Calculated properties

Calculations on PtCoBaO4 (P1) with r2SCAN+U yield a mean atomic volume of 14 A^3/atom.
Calculations on Al on AlGaN2(10-10) with r2SCAN with HSE06 band edges (remark: this method failed its lab check) yield a Schottky barrier Φn of 0.85 eV and a Schottky barrier Φp of 3.33 eV.
With HSE06, we obtain for L12 Fe3Ge (-1.6% equibiaxial strain in (001)) a lowest Γ-point phonon frequency excluding acoustic modes (imaginary reported as negative) of 188.2 1/cm.
Calculations on Ni5Te4O12Br2 (C2/c) with r2SCAN+U+rVV10 yield a Vzz at the Br nucleus of -12.8 ×10²¹ V/m², a quadrupole asymmetry parameter for bromine of 0.83, an abs(CQ) for Br of 95.5 MHz and a highest ν_NQR(Br) of 52.9 MHz.
Calculations on ZnRh3Sr3 (Cmcm) with r2SCAN yield an absorption cross section per particle volume (C_abs/V) for a small sphere immersed in water, 400 to 700 nm of 19 μm²/μm³ and an absorption cross section per particle volume (C_abs/V) for a small sphere immersed in water, 700 to 1350 nm of 5.5 μm²/μm³.
With HSE06, we obtain for a substitutional arsenic impurity at the aluminum site in a-La0.2Al0.2O0.6 (mean value for the sites sampled) (remark: this method missed its lab check; a learned potential made the glass; only 3 of 6 sites gave a value) a vertical (Franck–Condon) 0 → +1 transition level above the VBM of -0.02 eV and an Ec − E_vert(0→+1) of 5.31 eV.
With r2SCAN+rVV10, we obtain for In4Ag2Ni (R-3m) an enthalpy of formation of 0.0 eV/atom.
Calculations on the tetragonal tin monoxide (001)/eulytite-type bismuth germanate (100) interface with r2SCAN+rVV10 with HSE06 band edges yield a valence band offset Ev(SnO) − Ev(Bi4Ge3O12) of 3.00 eV.